DFT results

Sc6Pt5In (Cmmm); r2SCAN meta-GGA; unit cell volume (24 atoms): 442.1 Å³
Ti2HfSiO8 (C2/m); GGA-PBEsol; cell volume V: 245.3 Å³; number of formula units Z: 2
MgBi4O8 (P-1); r2SCAN meta-GGA; unit cell volume (Z = 1): 198.0 Å³; volume per atom: 15.23 Å³
GaAlAuPt3Mg4 (P1); OFR2; volume of the conventional unit cell: 174.1 Å³; number of formula units Z: 1
RhAuTeBr2 (P21/m); r²SCAN+rVV10; conventional cell volume (10 atoms): 270.2 Å³
B20 CoGe (P213); GGA-PBE; cell volume V: 100.8 Å³; number of atoms in the cell: 8
Cu3MgS3Te (P3m1); r2SCAN meta-GGA; unit cell volume (Z = 2): 325.8 Å³; volume per atom: 20.36 Å³
CaH2 (Fm-3m); r2SCAN meta-GGA; cell volume V (12 atoms): 159.3 Å³; volume per atom: 13.28 Å³
LiSeAsS (Pm); PET-OMAD-S (machine-learned potential); unit cell volume: 78.50 Å³; number of formula units Z: 1; volume per atom: 19.62 Å³
ordered PbSe0.2Te0.8 (C2/m); DFT-LDA; volume of the conventional unit cell: 636.1 Å³; number of atoms in the cell: 20
C14 Cr2Ti; r²SCAN0; unit cell volume: 204.5 Å³; number of formula units Z: 4
Ba2GaSi (Amm2); r2SCAN meta-GGA; volume of the conventional unit cell (8 atoms): 269.7 Å³